Calculated properties

Fe3Ge2O8 (No. 14), at 600 K; r2SCAN+U; lattice thermal conductivity within one 100 nm grain (a): 2.6 W/(m K); lattice thermal conductivity within one 100 nm grain (b): 3.0 W/(m K); lattice thermal conductivity within one 100 nm grain (c): 2.7 W/(m K)
Ba3In(BO3)3 (No. 148), at 300 K; DFT-r2SCAN; lattice thermal conductivity within one 100 nm grain (a): 1.7 W/(m K); lattice thermal conductivity within one 100 nm grain (b): 1.7 W/(m K); lattice thermal conductivity within one 100 nm grain (c): 2.1 W/(m K)
Sc2SeS2 (No. 71), at 300 K; DFT-r2SCAN; lattice thermal conductivity within one 100 nm grain (a): 7.5 W/(m K); lattice thermal conductivity within one 100 nm grain (b): 6.2 W/(m K); lattice thermal conductivity within one 100 nm grain (c): 3.6 W/(m K)
RhNbO4 (P2/c), at 300 K; DFT-r2SCAN; lattice thermal conductivity within one 100 nm grain (a): 7.0 W/(m K); lattice thermal conductivity within one 100 nm grain (b): 6.7 W/(m K); lattice thermal conductivity within one 100 nm grain (c): 12 W/(m K)
Al5As3Se3 (Pmm2), at 300 K; DFT-r2SCAN; lattice thermal conductivity within one 100 nm grain (a): 13 W/(m K); lattice thermal conductivity within one 100 nm grain (b): 4.4 W/(m K); lattice thermal conductivity within one 100 nm grain (c): 6.3 W/(m K)
Sr3CaMnO6 (No. 167), at 300 K; r2SCAN+U; lattice thermal conductivity within one 100 nm grain (a): 3.8 W/(m K); lattice thermal conductivity within one 100 nm grain (b): 3.8 W/(m K); lattice thermal conductivity within one 100 nm grain (c): 6.4 W/(m K)
K2Sm2IrO7 (No. 167), at 300 K; DFT-r2SCAN; lattice thermal conductivity within one 100 nm grain (a): 1.7 W/(m K); lattice thermal conductivity within one 100 nm grain (b): 1.7 W/(m K); lattice thermal conductivity within one 100 nm grain (c): 2.5 W/(m K)
Na2FeF5 (No. 15), at 300 K; r2SCAN+U; lattice thermal conductivity within one 100 nm grain (a): 1.2 W/(m K); lattice thermal conductivity within one 100 nm grain (b): 1.2 W/(m K); lattice thermal conductivity within one 100 nm grain (c): 1.8 W/(m K)
Ca4Bi2O9 (P-3c1), at 600 K; DFT-r2SCAN; lattice thermal conductivity within one 100 nm grain (a): 2.4 W/(m K); lattice thermal conductivity within one 100 nm grain (b): 2.4 W/(m K); lattice thermal conductivity within one 100 nm grain (c): 1.9 W/(m K)
Sr2CrOsO6 (R-3), at 600 K; r2SCAN+U; lattice thermal conductivity within one 100 nm grain (a): 1.9 W/(m K); lattice thermal conductivity within one 100 nm grain (b): 1.9 W/(m K); lattice thermal conductivity within one 100 nm grain (c): 2.0 W/(m K)
Zn2PtO4 (No. 95), at 300 K; DFT-r2SCAN; lattice thermal conductivity within one 100 nm grain (a): 6.2 W/(m K); lattice thermal conductivity within one 100 nm grain (b): 6.2 W/(m K); lattice thermal conductivity within one 100 nm grain (c): 7.2 W/(m K)
BaTa2O6 (No. 162), at 300 K; DFT-r2SCAN; lattice thermal conductivity within one 100 nm grain (a): 3.3 W/(m K); lattice thermal conductivity within one 100 nm grain (b): 3.3 W/(m K); lattice thermal conductivity within one 100 nm grain (c): 1.4 W/(m K)
Ga4SnO7 (No. 31), at 600 K; DFT-r2SCAN; lattice thermal conductivity within one 100 nm grain (a): 1.4 W/(m K); lattice thermal conductivity within one 100 nm grain (b): 1.6 W/(m K); lattice thermal conductivity within one 100 nm grain (c): 1.6 W/(m K)
BiPtAlO6 (No. 163), at 300 K; DFT-r2SCAN; lattice thermal conductivity within one 100 nm grain (a): 9.2 W/(m K); lattice thermal conductivity within one 100 nm grain (b): 9.2 W/(m K); lattice thermal conductivity within one 100 nm grain (c): 10 W/(m K)
MnPS3 (No. 162), at 300 K; r2SCAN+rVV10; lattice thermal conductivity within one 100 nm grain (a): 4.2 W/(m K); lattice thermal conductivity within one 100 nm grain (b): 4.2 W/(m K); lattice thermal conductivity within one 100 nm grain (c): 0.87 W/(m K)
AgO (P21/c), at 300 K; DFT-r2SCAN; lattice thermal conductivity within one 100 nm grain (a): 5.3 W/(m K); lattice thermal conductivity within one 100 nm grain (b): 4.1 W/(m K); lattice thermal conductivity within one 100 nm grain (c): 6.6 W/(m K)
RbBS3 (No. 14), at 600 K; DFT-r2SCAN; lattice thermal conductivity within one 100 nm grain (a): 0.34 W/(m K); lattice thermal conductivity within one 100 nm grain (b): 0.32 W/(m K); lattice thermal conductivity within one 100 nm grain (c): 1.1 W/(m K)
CuMgRhO4 (No. 74), at 300 K; DFT-r2SCAN; lattice thermal conductivity within one 100 nm grain (a): 8.4 W/(m K); lattice thermal conductivity within one 100 nm grain (b): 12 W/(m K); lattice thermal conductivity within one 100 nm grain (c): 8.3 W/(m K)
SrCu(SeO3)2 (No. 15), at 300 K; DFT-r2SCAN; lattice thermal conductivity within one 100 nm grain (a): 1.6 W/(m K); lattice thermal conductivity within one 100 nm grain (b): 3.0 W/(m K); lattice thermal conductivity within one 100 nm grain (c): 2.1 W/(m K)
Ga2CrMoO6 (C2/c), at 300 K; r2SCAN+U; lattice thermal conductivity within one 100 nm grain (a): 8.0 W/(m K); lattice thermal conductivity within one 100 nm grain (b): 9.8 W/(m K); lattice thermal conductivity within one 100 nm grain (c): 14 W/(m K)
NbSe3 (No. 11), at 600 K; r2SCAN+rVV10 (remark: metallic, and in good metals electrons carry most of the heat; by PBEsol, their part is 2.9 W/(m K) at 300 K; the lattice part leaves out scattering by electrons, so may be too high); lattice thermal conductivity within one 100 nm grain (a): 0.40 W/(m K); lattice thermal conductivity within one 100 nm grain (b): 3.4 W/(m K); lattice thermal conductivity within one 100 nm grain (c): 0.70 W/(m K)
beta-HfB2O5, at 300 K; DFT-r2SCAN; lattice thermal conductivity within one 100 nm grain (a): 6.2 W/(m K); lattice thermal conductivity within one 100 nm grain (b): 6.1 W/(m K); lattice thermal conductivity within one 100 nm grain (c): 6.0 W/(m K)
SrCa4S5 (No. 12), at 300 K; DFT-r2SCAN; lattice thermal conductivity within one 100 nm grain (a): 5.4 W/(m K); lattice thermal conductivity within one 100 nm grain (b): 7.3 W/(m K); lattice thermal conductivity within one 100 nm grain (c): 5.0 W/(m K)
CoPdTeO6 (No. 163), at 600 K; r2SCAN+U; lattice thermal conductivity within one 100 nm grain (a): 5.5 W/(m K); lattice thermal conductivity within one 100 nm grain (b): 5.5 W/(m K); lattice thermal conductivity within one 100 nm grain (c): 3.1 W/(m K)